Computed values

* trigonal RbHgSbCl₆ [P312, no. 149]: r²SCAN with spin–orbit coupling spin splitting ΔE_VB 4 meV, spin splitting of the conduction band 0.00 meV
* rhombohedral TaHSeS [R3m, no. 160]: r²SCAN with spin–orbit coupling spin splitting ΔE_VB 130 meV, spin splitting of the conduction band 150 meV
* trigonal NaLiNb₂Se₄ [P-3m1, no. 164]: r²SCAN with spin–orbit coupling spin splitting ΔE_VB 0.00 meV, valence-band spin-splitting constant 0.00 eV Å, spin splitting of the conduction band 0.00 meV, conduction-band spin-splitting coefficient α 0.00 eV Å
* trigonal palladium dioxide [P-3m1, no. 164]: r²SCAN with spin–orbit coupling spin splitting ΔE_VB 0.00 meV, valence-band spin-splitting constant 0.00 eV Å, spin splitting of the conduction band 0.00 meV, conduction-band spin-splitting coefficient α 0.00 eV Å
* rhombohedral KBe₂ScCl₈ [R-3, no. 148]: r²SCAN with spin–orbit coupling spin splitting ΔE_VB 0.00 meV, valence-band spin-splitting constant 0.00 eV Å, spin splitting of the conduction band 0.00 meV, conduction-band spin-splitting coefficient α 0.00 eV Å
* Cs3Ca2PaSe6 [C2/m]: r²SCAN with spin–orbit coupling spin splitting ΔE_VB 0.00 meV, valence-band spin-splitting constant 0.00 eV Å, spin splitting of the conduction band 0.00 meV, conduction-band spin-splitting coefficient α 0.00 eV Å
* monoclinic C₈H₁₂CdN₁₀O₂ [Cc, no. 9]: r²SCAN with spin–orbit coupling spin splitting ΔE_VB 0.00 meV, spin splitting of the conduction band 0.00 meV
* rhombohedral Cu₂TeBr₆ [R-3, no. 148]: r²SCAN with spin–orbit coupling spin splitting ΔE_VB 0.00 meV, valence-band spin-splitting constant 0.00 eV Å, spin splitting of the conduction band 0.00 meV, conduction-band spin-splitting coefficient α 0.00 eV Å
* monoclinic K₂PtRh₂O₆ [C2/m, no. 12]: r²SCAN with spin–orbit coupling spin splitting ΔE_VB 0.00 meV, valence-band spin-splitting constant 0.00 eV Å, spin splitting of the conduction band 0.00 meV, conduction-band spin-splitting coefficient α 0.00 eV Å
* BaZn(CO3)F2 [P63/m]: r²SCAN with spin–orbit coupling spin splitting ΔE_VB 0.00 meV, valence-band spin-splitting constant 0.00 eV Å, spin splitting of the conduction band 0.00 meV, conduction-band spin-splitting coefficient α 0.00 eV Å
* tetragonal RbKNa₂Li₁₂Si₄O₁₆ [I4/m, no. 87]: r²SCAN with spin–orbit coupling spin splitting ΔE_VB 0.00 meV, valence-band spin-splitting constant 0.00 eV Å, spin splitting of the conduction band 0.00 meV, conduction-band spin-splitting coefficient α 0.00 eV Å
* rhombohedral cesium chlorate [R3m, no. 160]: r²SCAN with spin–orbit coupling spin splitting ΔE_VB 4 meV, valence-band spin-splitting constant 0.05 eV Å, spin splitting of the conduction band 0.00 meV
* CaBiO(PO4) [P-1]: r²SCAN with spin–orbit coupling spin splitting ΔE_VB 0.00 meV, valence-band spin-splitting constant 0.00 eV Å, spin splitting of the conduction band 0.00 meV, conduction-band spin-splitting coefficient α 0.00 eV Å
* Ga2Se2S [Imm2]: r²SCAN with spin–orbit coupling spin splitting ΔE_VB 0.00 meV, spin splitting of the conduction band 0.00 meV, conduction-band spin-splitting coefficient α 0.24 eV Å
* monoclinic TlZnInCl₄ [P2₁/m, no. 11]: r²SCAN with spin–orbit coupling spin splitting ΔE_VB 0.00 meV, valence-band spin-splitting constant 0.00 eV Å, spin splitting of the conduction band 0.00 meV, conduction-band spin-splitting coefficient α 0.00 eV Å
* orthorhombic CsCeF₅ [Immm, no. 71]: r²SCAN with spin–orbit coupling spin splitting ΔE_VB 0.00 meV, valence-band spin-splitting constant 0.00 eV Å, spin splitting of the conduction band 0.00 meV, conduction-band spin-splitting coefficient α 0.00 eV Å
* Na2MgSnBr6 [R3]: r²SCAN with spin–orbit coupling spin splitting ΔE_VB 14 meV, spin splitting of the conduction band 6 meV, conduction-band spin-splitting coefficient α 0.13 eV Å
* triclinic Bi₆GaNb₃O₁₈ [P1, no. 1]: r²SCAN with spin–orbit coupling spin splitting ΔE_VB 9 meV, spin splitting of the conduction band 65 meV, conduction-band spin-splitting coefficient α 0.42 eV Å
* orthorhombic CsTl₂HCl₄ [Fmm2, no. 42]: r²SCAN with spin–orbit coupling spin splitting ΔE_VB 0.00 meV, valence-band spin-splitting constant 0.06 eV Å, spin splitting of the conduction band 120 meV, conduction-band spin-splitting coefficient α 0.57 eV Å
* trigonal HgGeWO₆ [P312, no. 149]: r²SCAN with spin–orbit coupling spin splitting ΔE_VB 24 meV, spin splitting of the conduction band 180 meV
* Sr2MgH6 [P-3m1]: r²SCAN with spin–orbit coupling spin splitting ΔE_VB 0.00 meV, valence-band spin-splitting constant 0.00 eV Å, spin splitting of the conduction band 0.00 meV, conduction-band spin-splitting coefficient α 0.00 eV Å
* monoclinic CaAl₂Si₃O₁₀ [Cc, no. 9]: r²SCAN with spin–orbit coupling spin splitting ΔE_VB 1 meV, spin splitting of the conduction band 0.00 meV
* orthorhombic Rb₂AgAsS₄ [Fddd, no. 70]: r²SCAN with spin–orbit coupling spin splitting ΔE_VB 0.00 meV, valence-band spin-splitting constant 0.00 eV Å, spin splitting of the conduction band 0.00 meV, conduction-band spin-splitting coefficient α 0.00 eV Å
* tetragonal CsBrCl [I4/mmm, no. 139]: r²SCAN with spin–orbit coupling spin splitting ΔE_VB 0.00 meV, valence-band spin-splitting constant 0.00 eV Å, spin splitting of the conduction band 0.00 meV, conduction-band spin-splitting coefficient α 0.00 eV Å